{"compound": "orthorhombic Ti6BiSb (titanium bismuth antimonide)", "space_group": "No. 53", "method": "PBE", "unit cell volume [Å³]": 292.5, "number of atoms in the cell": 16}
{"compound": "trigonal MgCd2HgTe4 (magnesium cadmium mercury telluride)", "space_group": "No. 156", "method": "MACE-MPA-0+D3(BJ) (machine-learned potential)", "cell volume [Å³]": 277.4, "number of formula units Z": 1}
{"compound": "orthorhombic intermetallic NbMo5PtAl", "space_group": "No. 25", "method": "PBEsol", "unit cell volume [Å³]": 122.9, "number of formula units Z": 1}
{"compound": "monoclinic Tl6I5Cl", "space_group": "No. 12", "method": "r2SCAN+rVV10", "unit cell volume [Å³]": 960.7, "number of formula units Z": 2}
{"compound": "orthorhombic Tl2PoO3", "space_group": "No. 62", "method": "r2SCAN+rVV10", "volume of the conventional unit cell (Z = 4) [Å³]": 482.6}
{"compound": "monoclinic Nb2MgO2F8", "space_group": "No. 12", "method": "r2SCAN+D3(BJ)", "unit cell volume [Å³]": 405.2, "number of formula units Z": 2, "volume per atom [Å³]": 15.58}
{"compound": "hexagonal Cd3PAs", "space_group": "No. 187", "method": "PBEsol", "unit cell volume [Å³]": 125.6, "number of atoms in the cell": 5}
{"compound": "hexagonal ReSnS2Se2", "space_group": "No. 187", "method": "LDA", "volume of the unit cell [Å³]": 122.6, "number of atoms in the cell": 6}
{"compound": "orthorhombic Ga3In2BSb6", "space_group": "No. 25", "method": "AM05", "cell volume V (Z = 1) [Å³]": 343.9}
{"compound": "tetragonal intermetallic FeCo3PtNi3", "space_group": "No. 115", "method": "PET-OMat-S (machine-learned potential)", "unit cell volume (8 atoms) [Å³]": 92.62}
{"compound": "cubic Sr3Co4Ge4 (strontium cobalt germanide)", "space_group": "No. 217", "method": "r2SCAN", "unit cell volume [Å³]": 421.3, "number of atoms in the cell": 22, "volume per atom [Å³]": 19.15}
{"compound": "tetragonal NbMo2Ge2 (niobium molybdenum germanide)", "space_group": "No. 127", "method": "r2SCAN", "unit cell volume (10 atoms) [Å³]": 157.4}
{"compound": "CdMg4SeTe4", "space_group": "R-3m", "method": "MACE-MPA-0 (machine-learned potential)", "volume of the unit cell (hexagonal axes) [Å³]": 779.1, "number of formula units Z": 3, "volume per atom [Å³]": 25.97}
{"compound": "orthorhombic Sr2SnSe5 (strontium tin selenide)", "space_group": "No. 18", "method": "HSEsol", "volume of the conventional unit cell [Å³]": 1692, "number of atoms in the cell": 64}
{"compound": "monoclinic AlNbO4 (aluminum niobium oxide)", "space_group": "No. 14", "method": "PBE", "unit cell volume [Å³]": 115.7, "number of formula units Z": 2}
{"compound": "cubic HfTi3N4 (hafnium titanium nitride)", "space_group": "No. 221", "method": "PBEsol", "volume of the unit cell [Å³]": 79.37, "number of formula units Z": 1}
{"compound": "tetragonal intermetallic ZrTi2Mo", "space_group": "No. 123", "method": "r2SCAN", "volume of the conventional unit cell (Z = 1) [Å³]": 72.29}
{"compound": "rhombohedral BaSnO3 (barium tin oxide)", "space_group": "No. 148", "method": "r2SCAN", "volume of the conventional unit cell (hexagonal axes) [Å³]": 485.3, "number of formula units Z": 6}
{"compound": "MnPt7Ge2", "space_group": "I4/mmm", "method": "r2SCAN", "volume of the unit cell (Z = 2) [Å³]": 319.2, "volume per atom [Å³]": 15.96}
{"compound": "2H-GeSi", "method": "r2SCAN", "volume of the conventional unit cell (4 atoms) [Å³]": 85.24, "volume per atom [Å³]": 21.31}
{"compound": "orthorhombic Ba2Ta2O7 (barium tantalum oxide)", "space_group": "No. 63", "method": "HSE06", "unit cell volume [Å³]": 653.4, "number of atoms in the cell": 44, "volume per atom [Å³]": 14.85}
{"compound": "Lu2Sc3N5", "space_group": "Immm", "method": "PBEsol", "unit cell volume [Å³]": 238.3, "number of formula units Z": 2}
{"compound": "tetragonal Na4TlCl5 (sodium thallium chloride)", "space_group": "No. 87", "method": "r2SCAN+rVV10", "unit-cell volume [Å³]": 483.8, "number of atoms in the cell": 20, "volume per atom [Å³]": 24.19}
{"compound": "Ca2ZrTiSi2O10", "space_group": "P-1", "method": "r2SCAN", "cell volume V [Å³]": 193.8, "number of atoms in the cell": 16}
{"compound": "trigonal Rb2Sn2AsBi", "space_group": "No. 156", "method": "PBEsol+D3(BJ)", "volume of the unit cell [Å³]": 205.2, "number of atoms in the cell": 6}
{"compound": "tetragonal InGaN2 (indium gallium nitride)", "space_group": "No. 115", "method": "PBE+D3", "unit cell volume [Å³]": 55.38, "number of formula units Z": 1}
{"compound": "rhombohedral MgTa7O12 (magnesium tantalum oxide)", "space_group": "No. 146", "method": "PBEsol", "unit cell volume (hexagonal axes, 60 atoms) [Å³]": 791.4}
{"compound": "Sn2GeS3", "space_group": "Cm", "method": "r2SCAN", "remark": "doubtful: it relaxed to a cell whose proportions differ from the given one's by over 8%", "cell volume (Z = 2) [Å³]": 291.0}
{"compound": "orthorhombic intermetallic La4RuCu3", "space_group": "No. 25", "method": "HSE06", "unit cell volume (8 atoms) [Å³]": 201.7}
{"compound": "tetragonal intermetallic BaMgBi2", "space_group": "No. 139", "method": "HISS", "volume of the unit cell (Z = 4) [Å³]": 548.8}
{"compound": "L21-AlTiNi2", "method": "BLYP", "unit cell volume [Å³]": 212.2, "number of atoms in the cell": 16}
{"compound": "alpha-Bi2O2(SeO3)", "space_group": "Aem2", "method": "r2SCAN", "cell volume V (64 atoms) [Å³]": 1036, "volume per atom [Å³]": 16.19}